DFT results

| crystal | space group | functional | remark | result |
|---|---|---|---|---|
| brunogeierite (Fe2GeO4) | - | r2SCAN | other calculations of this phase find no net moment | total magnetic moment 8.00 μB per formula unit |
| AuIrF7 | Imma | PBE | - | total spin moment 0.00 μB/formula unit |
| Fe2Co3PtNi6 | Pm | optB88-vdW | another spin order may be lower | total magnetic moment 14.07 μB/formula unit |
| Ti3WO6(PO4)2 | P1 | r2SCAN | - | total magnetic moment 0.00 μB per formula unit |
| Ga2WN4 | P21 | r2SCAN+rVV10 | - | total spin moment 0.00 μB per formula unit |
| Sr5Ga3 | I4/mcm | r2SCAN | - | magnetic moment 0.53 μB/formula unit |
| Nb4VB6 | Cmmm | r2SCAN | - | total magnetic moment 0.07 μB/formula unit |
| CaRu4Zn2Ge2 | I4/mmm | r2SCAN | - | total spin moment 3.41 μB/formula unit |
| YTiO3 | P63/mmc | PBE | - | magnetic moment per formula unit 0.22 μB |
| TiNi3H4 | Pm-3m | r2SCAN | - | net moment 0.00 μB/formula unit |
| Fe3Co2Pt | P-3m1 | rSCAN | another spin order may be lower | magnetic moment per formula unit 13.54 μB |
| RbAgGe2S5 | P2221 | r2SCAN+rVV10 | - | net magnetic moment per formula unit 0.00 μB |
| Zr3S4 | I4132 | r2SCAN | - | magnetic moment per formula unit 0.00 μB |
| LaThPN4 | P-3m1 | r2SCAN | - | magnetic moment per formula unit 0.00 μB |
| Sr2FeOsO6 | Fm-3m | r2SCAN | - | total magnetic moment per formula unit 0.00 μB |
| AlTa3N6 | C2/m | r2SCAN | - | magnetic moment 0.00 μB per formula unit |
| Cs2Cd5SnSe8 | P-42m | r2SCAN+rVV10 | - | total spin moment 0.00 μB per formula unit |
| CaRh2Be2 | I4/mmm | r2SCAN | - | total magnetic moment 0.00 μB per formula unit |
| Na3SbBr6 | P21/c | r2SCAN+rVV10 | - | total magnetic moment per formula unit 0.00 μB |
| Ca4SeS3 | Pm-3m | r2SCAN | - | total magnetic moment 0.00 μB per formula unit |
| LiSc3Se4 | I4/mmm | r2SCAN | - | total spin moment 0.00 μB per formula unit |
| TiMnRh6 | P63/mmc | PBE | - | net moment 0.00 μB/formula unit |
| (PCl4)(Cl2)(Br3) | P1 | r2SCAN+D4 | - | magnetic moment 0.00 μB per formula unit |
| RbMnFeF6 | Pmmm | r2SCAN+rVV10 | - | magnetic moment per formula unit 0.00 μB |